crystal, space group, case, method, remark, result
beta-ReCl4, -, -, r2SCAN+rVV10, -, magnitude of the spin contribution to the rhenium magnetic moment in the presence of SOC 1.22 Bohr magnetons
h-BN, -, Al–N complex (Al_B–N_B), PBE0, -, trap level Et − Ev (+/2+) 1.00 eV; trap level Et − Ev (0/+) 2.63 eV
VNi5Al4, P4/mmm, -, DFT (r2SCAN), -, TN 155 K; T_MFA 318 K; paramagnetic Curie temperature θp 318 K; total magnon bandwidth W_mag 145 meV
SrCaSn, No. 216, -, PET-OMat-S (machine-learned potential), -, modulus of rigidity (Hill average) 17.92 GPa; VRH-averaged elastic modulus E 43.92 GPa; elastic constant C11 57.54 GPa; elastic constant C12 11.17 GPa; elastic constant C44 15.08 GPa; Voigt-Reuss-Hill Poisson ratio ν_VRH 0.225
TaNbRuRh, No. 119, -, DFT (r2SCAN), -, DOS at EF with SOC 1.04 per eV per atom; SOC-corrected cohesive energy 6.66 eV per atom
Sr2Ru3O8, No. 12, -, DFT (r2SCAN), without LO-TO splitting, top zone-centre optical mode 620 cm^-1
C6H13FO5, No. 4, -, r2SCAN+rVV10, -, C 2p orbital occupancy per atom 2.6; VBM-referenced center of mass of the occupied C 2p partial DOS -5.17 eV; H 1s orbital occupancy per atom 0.6; VBM-referenced center of mass of the occupied H 1s partial DOS -5.37 eV; O 2p orbital occupancy per atom 4.8; VBM-referenced center of mass of the occupied O 2p partial DOS -3.61 eV
Al4P2AsSb, No. 160, -1.5% biaxial strain in the (0001) plane, DFT (r2SCAN), -, volume per atom 22.6 Å³ per atom